r2SCAN+rVV10 run on hafnium lutetium silicon oxynitride glass (Hf0.5Lu0.39Si0.11O0.775N0.687) (remark: a learned potential made the glass) finished: vibrational entropy at 300 K = 2.57 k_B per atom, zero point energy E_ZP = 68.1 meV per atom
r2SCAN+rVV10 run on Sn0.67Al0.33O1.83 glass (remark: a learned potential made the glass) finished: vibrational entropy at 300 K = 2.08 k_B per atom, zero point energy E_ZP = 75.6 meV per atom
r2SCAN+rVV10 run on InSnGaOx glass (In:Sn:Ga = 41:40:19) (remark: a learned potential made the glass) finished: vibrational entropy at 300 K = 2.49 k_B per atom, zero point energy E_ZP = 65.9 meV per atom
DFT (r2SCAN) run on non-crystalline W0.78Ca0.22 (remark: a learned potential made the glass; the alloy has partly unmixed) finished: vibrational entropy at 300 K = 4.69 k_B per atom, zero point energy E_ZP = 24.9 meV per atom
DFT (r2SCAN) run on non-crystalline Ni0.54Ti0.27Mo0.19 (remark: a learned potential made the glass) finished: vibrational entropy at 300 K = 3.74 k_B per atom, zero point energy E_ZP = 34.6 meV per atom
r2SCAN+rVV10 run on Te0.57S0.32Si0.11 glass (remark: a learned potential made the glass; the alloy has partly unmixed) finished: vibrational entropy at 300 K = 4.99 k_B per atom, zero point energy E_ZP = 31.3 meV per atom
r2SCAN+rVV10 run on C-B-Si glass (35 at.% B and 10 at.% Si, balance C, density 2.907 g/cm³) (remark: a learned potential made the glass) finished: vibrational entropy at 300 K = 0.794 k_B per atom, zero point energy E_ZP = 136 meV per atom
r2SCAN+rVV10 run on Zn-doped SiO₂ glass (14 cation % Zn) (remark: a learned potential made the glass) finished: vibrational entropy at 300 K = 1.85 k_B per atom, zero point energy E_ZP = 100 meV per atom
r2SCAN+rVV10 run on Si3N2 glass (density 2.742 g/cm³) (remark: a learned potential made the glass) finished: vibrational entropy at 300 K = 1.56 k_B per atom, zero point energy E_ZP = 93.1 meV per atom
r2SCAN+rVV10 run on Si0.6La0.24B0.16O1.8 glass (remark: a learned potential made the glass) finished: vibrational entropy at 300 K = 2.01 k_B per atom, zero point energy E_ZP = 96.5 meV per atom
r2SCAN+rVV10 run on C-N-Si glass (28 at.% N and 23 at.% Si, balance C, density 2.348 g/cm³) (remark: a learned potential made the glass; the alloy has partly unmixed) finished: vibrational entropy at 300 K = 1.131 k_B per atom, zero point energy E_ZP = 129 meV per atom
DFT (r2SCAN) run on non-crystalline Zr0.63Ti0.24Al0.13 (remark: a learned potential made the glass) finished: vibrational entropy at 300 K = 4.28 k_B per atom, zero point energy E_ZP = 29.3 meV per atom